First-principles data

C9H9Cl3 (P-1) by r2SCAN+rVV10 => electrons per atom (filled shells, C 2p) 3.1, electrons per atom (filled shells, H 1s) 0.7, band centre from the valence band top (filled shells, H 1s) -4.93 eV, electrons per atom (filled shells, Cl 3p) 5.1, band centre from the valence band top (filled shells, Cl 3p) -3.12 eV
F₇GeIn (P2₁, #4) by r2SCAN => electrons per atom (filled shells, Ge 4p) 0.7, band centre from the valence band top (filled shells, Ge 4p) -4.12 eV, electrons per atom (filled shells, F 2p) 5.6, band centre from the valence band top (filled shells, F 2p) -1.88 eV
Rb3ScTa2O8 (P-3m1) by r2SCAN => electrons per atom (filled shells, Rb 4p) 6.0, band centre from the valence band top (filled shells, Rb 4p) -8.80 eV, electrons per atom (filled shells, Sc 3d) 1.1, band centre from the valence band top (filled shells, Sc 3d) -2.56 eV, electrons per atom (filled shells, Ta 5d) 2.6, band centre from the valence band top (filled shells, Ta 5d) -2.63 eV
Cd₂Po₂Rb₂S (C2/m, #12) by r2SCAN+rVV10 => electrons per atom (filled shells, Rb 4p) 6.0, band centre from the valence band top (filled shells, Rb 4p) -10.79 eV, electrons per atom (filled shells, Cd 4d) 10, band centre from the valence band top (filled shells, Cd 4d) -8.23 eV, electrons per atom (filled shells, Po 6p) 5.1, band centre from the valence band top (filled shells, Po 6p) -1.43 eV
K₂O₉Te₄ (P2₁/c, #14) by r2SCAN => electrons per atom (filled shells, K 3p) 6.0, band centre from the valence band top (filled shells, K 3p) -11.64 eV, electrons per atom (filled shells, Te 5s) 1.4, band centre from the valence band top (filled shells, Te 5s) -8.15 eV, electrons per atom (filled shells, Te 5p) 1.9, band centre from the valence band top (filled shells, Te 5p) -4.20 eV
Mn₃Ni₂₀P₆ (Fm3̄m, #225) by r2SCAN => electrons per atom (filled shells, Mn 3d) 5.5, band centre from the Fermi level (filled shells, Mn 3d) -3.17 eV, electrons per atom (filled shells, Ni 3d) 8.9, band centre from the Fermi level (filled shells, Ni 3d) -2.28 eV, electrons per atom (filled shells, P 3p) 3.8, band centre from the Fermi level (filled shells, P 3p) -6.26 eV
Fe₉Ta₂Y (R3̄m, #166) by r2SCAN => electrons per atom (filled shells, Y 4d) 2.4, band centre from the Fermi level (filled shells, Y 4d) -2.47 eV, electrons per atom (filled shells, Ta 5d) 4.0, band centre from the Fermi level (filled shells, Ta 5d) -2.68 eV, electrons per atom (filled shells, Fe 3d) 6.8, band centre from the Fermi level (filled shells, Fe 3d) -2.53 eV
Ca₃Pb₂Sr (Pmc2₁, #26) by r2SCAN => electrons per atom (filled shells, Pb 6s) 1.8, band centre from the valence band top (filled shells, Pb 6s) -8.16 eV, electrons per atom (filled shells, Pb 6p) 4.5, band centre from the valence band top (filled shells, Pb 6p) -1.23 eV
C₇H₁₃N₃O₃ (P1̄, #2) by r2SCAN+rVV10 => electrons per atom (filled shells, C 2p) 2.6, band centre from the valence band top (filled shells, C 2p) -5.21 eV, electrons per atom (filled shells, H 1s) 0.6, band centre from the valence band top (filled shells, H 1s) -5.50 eV, electrons per atom (filled shells, O 2p) 4.8, band centre from the valence band top (filled shells, O 2p) -3.08 eV
Lu4Hf3O12 (P-1) by r2SCAN => electrons per atom (filled shells, O 2p) 4.9, band centre from the valence band top (filled shells, O 2p) -2.18 eV
AlCr₅Ir₆ (Immm, #71) by r2SCAN => electrons per atom (filled shells, Cr 3d) 4.9, band centre from the Fermi level (filled shells, Cr 3d) -2.13 eV, electrons per atom (filled shells, Ir 5d) 8.0, band centre from the Fermi level (filled shells, Ir 5d) -3.23 eV, electrons per atom (filled shells, Al 3p) 2.4, band centre from the Fermi level (filled shells, Al 3p) -4.33 eV
BaPdSi₃Sr (Fmmm, #69) by r2SCAN => electrons per atom (filled shells, Ba 5p) 6.0, band centre from the Fermi level (filled shells, Ba 5p) -13.30 eV, electrons per atom (filled shells, Pd 4d) 9.4, band centre from the Fermi level (filled shells, Pd 4d) -3.05 eV, electrons per atom (filled shells, Si 3p) 3.3, band centre from the Fermi level (filled shells, Si 3p) -2.61 eV